Calculated properties

Q: What does EAM (force field) give for Ta3Ni (Pm-3n, no. 223)?
A: The volume of the conventional unit cell is 132.3 Å³ and the number of formula units Z is 2.

Q: What does r2SCAN+rVV10 give for MgSnI4 (C2/m, no. 12)?
A: The unit cell volume (12 atoms) is 452.3 Å³ and the volume per atom is 37.69 Å³.

Task: estimate the DFT-PBEsol result for cubic cadmium(II) sulfide (F-43m, no. 216).
Answer: volume of the unit cell (Z = 4) 198.4 Å³

Task: estimate the DFT-r2SCAN result for CsLiCdO2 (P-1).
Answer: volume of the unit cell (10 atoms) 174.4 Å³

Q: What does r2SCAN+rVV10 give for C11H10Cl2N4OZn (Fdd2, no. 43)?
A: The cell volume V is 2765 Å³, the number of formula units Z is 8 and the volume per atom is 11.92 Å³.

Q: What does DFT-HSE06 give for TiSnO3 (R-3)?
A: The unit cell volume (hexagonal axes) is 520.5 Å³ and the number of atoms in the cell is 30.

Task: estimate the DFT-PBEsol result for MgScInAl (Pmmm, no. 47).
Answer: unit cell volume (4 atoms) 79.12 Å³ and volume per atom 19.78 Å³

Q: What does r2SCAN+U+rVV10 give for Rb2MnCl6 (Fm-3m)?
A: The unit-cell volume (Z = 4) is 930.2 Å³.

Task: estimate the r2SCAN+rVV10 result for rock-salt SrSe (Fm-3m).
Answer: volume of the unit cell (Z = 4) 243.3 Å³ and volume per atom 30.41 Å³

Q: What does r2SCAN+D3(BJ) give for Sr2ReCdO6 (Fm-3m, no. 225)?
A: The volume of the conventional unit cell (Z = 4) is 547.2 Å³.

Q: What does DFT-PBEsol give for W8Pt (I4/mmm, no. 139)?
A: The unit-cell volume (Z = 2) is 282.7 Å³ and the volume per atom is 15.71 Å³.

Task: estimate the r2SCAN50+SOC result for SnPbMg2SeTe3 (Pm, no. 6).
Answer: conventional cell volume 263.2 Å³ and number of atoms in the cell 8

Q: What does LAK give for ordered PbS0.5Se0.25Te0.25 (P4mm, no. 99)?
A: The cell volume V is 259.9 Å³ and the number of atoms in the cell is 8.

Task: estimate the PET-OMat-S (machine-learned potential) result for CdHgSe2 (R3m).
Answer: volume of the conventional unit cell (hexagonal axes) 364.3 Å³ and number of formula units Z 3

Task: estimate the rigid-ion Morse (force field) result for ordered CaSn0.5Si0.5O3 (C2/m, no. 12).
Answer: unit cell volume 220.5 Å³ and number of atoms in the cell 20

Q: What does DFT-r2SCAN give for Na3ClBr2 (P-3m1)?
A: The cell volume V (6 atoms) is 149.1 Å³.

Q: What does r2SCAN+D3(BJ) give for SnO2 (P-3m1)?
A: The unit cell volume is 39.85 Å³, the number of atoms in the cell is 3 and the volume per atom is 13.28 Å³.

Task: estimate the OFR2 result for Cs2TeCl4Br2 (I4/mmm, no. 139).
Answer: unit cell volume 582.2 Å³, number of formula units Z 2 and volume per atom 32.34 Å³

Q: What does SevenNet-l3i5 (machine-learned potential) give for Ti2GaC MAX phase?
A: The conventional cell volume (8 atoms) is 110.2 Å³.

Task: estimate the DFT-r2SCAN result for K2Ca2I5Br (P1, no. 1).
Answer: unit cell volume 437.5 Å³ and number of formula units Z 1

Q: What does DFT-r2SCAN give for SrCaTe4 (P4/nbm)?
A: The volume of the unit cell (12 atoms) is 401.3 Å³.

Q: What does MACE-MPA-0 (machine-learned potential) give for Ta3WO8 (C2/m) (remark: doubtful: it relaxed to a cell whose proportions differ from the given one's by over 8%)?
A: The volume of the conventional unit cell (Z = 2) is 292.9 Å³.

Task: estimate the DFT-r2SCAN result for Rb2Zr21O6N18 (P-62m, no. 189).
Answer: unit cell volume (47 atoms) 614.8 Å³ and volume per atom 13.08 Å³

Q: What does DFT-r2SCAN give for Ca2YS3 (P-3m1, no. 164)?
A: The conventional cell volume (6 atoms) is 133.3 Å³.

Q: What does DFT-PBE give for Zn2MnO4 (Imma, no. 74)?
A: The cell volume V is 300.2 Å³ and the number of formula units Z is 4.

Task: estimate the MACE-MPA-0 (machine-learned potential) result for wurtzite GaAs (P63mc).
Answer: volume of the conventional unit cell (4 atoms) 94.81 Å³

Task: estimate the DFT-HSE06 result for BaSrSe2O6 (R-3).
Answer: cell volume V (hexagonal axes, 30 atoms) 544.1 Å³ and volume per atom 18.14 Å³

Task: estimate the DFT-r2SCAN result for Mn2Hg5Ga (Pbam) (remark: not the ground state).
Answer: conventional cell volume (16 atoms) 343.1 Å³

Q: What does DFT-r2SCAN give for ZrNb2Pd9 (I4/mmm, no. 139)?
A: The volume of the conventional unit cell is 373.0 Å³ and the number of atoms in the cell is 24.

Q: What does DFT-r2SCAN give for Cr7RhN16 (P-6m2, no. 187)?
A: The conventional cell volume (24 atoms) is 199.9 Å³.

Task: estimate the DFT-r2SCAN result for CaBi3O(PO4)3 (P2_1/m, no. 11).
Answer: unit cell volume (Z = 2) 580.8 Å³

Task: estimate the DFT-r2SCAN result for YIr2AlB (Cmcm, no. 63).
Answer: unit-cell volume 324.2 Å³ and number of formula units Z 4